According to r²SCAN+D3(BJ), CuSnO3 in Pmma has a unit-cell volume of 115.0 Å³, a number of formula units Z of 2 and a volume per atom of 11.50 Å³.
At the SevenNet-l3i5 (machine-learned potential) level, Na2LiAsO4 in P-6m2 shows a unit-cell volume (Z = 1) of 96.66 Å³.
At the DFT-LDA level, trigonal Cd2SnS2Se in P3m1 shows a unit-cell volume (Z = 1) of 126.3 Å³.
According to r2SCAN meta-GGA, hexagonal TaAu2 in P6/mmm has a unit-cell volume of 51.30 Å³, a number of atoms in the cell of 3 and a volume per atom of 17.10 Å³.
According to r²SCAN+D4, monoclinic H4POCl in Cm has a unit-cell volume (Z = 2) of 192.6 Å³.
According to rev-vdW-DF2, rhombohedral CsTmS2 in R-3m has a unit-cell volume (hexagonal axes) of 332.5 Å³ and a number of atoms in the cell of 12.
At the DFT-LDA level, cubic ordered GaP0.25As0.75 in P-43m shows a unit-cell volume (8 atoms) of 170.7 Å³.
According to GGA-PBEsol, trigonal Ti3Co8Al in P3m1 has a unit-cell volume (Z = 1) of 139.6 Å³.
At the GGA-PBEsol level, cubic YbCu2 in Fd-3m shows a unit-cell volume (Z = 8) of 370.7 Å³.
According to GGA-PBEsol, monoclinic Ni2BiAsP2 in P2_1 has a unit-cell volume (Z = 2) of 191.6 Å³.
According to HSE12s, Cu4Ge2Se5S in P1 has a unit-cell volume (12 atoms) of 256.1 Å³ and a volume per atom of 21.34 Å³.
According to r2SCAN meta-GGA, trigonal Lu2O2(CN2) in P-3m1 has a unit-cell volume (7 atoms) of 91.56 Å³ and a volume per atom of 13.08 Å³.
At the MACE-MPA-0 (machine-learned potential) level, omega-Hf shows a unit-cell volume (3 atoms) of 66.84 Å³.
According to r2SCAN meta-GGA, AlInGa2N3As in Cm has a unit-cell volume (Z = 2) of 231.3 Å³ and a volume per atom of 14.45 Å³.
According to GGA-PBEsol, rhombohedral MoRuCoAl9 in R3 has a unit-cell volume (hexagonal axes) of 518.0 Å³ and a number of formula units Z of 3.
At the r2SCAN meta-GGA level, rhombohedral Zr2PdAl3 in R-3m shows a unit-cell volume (hexagonal axes, Z = 3) of 312.8 Å³.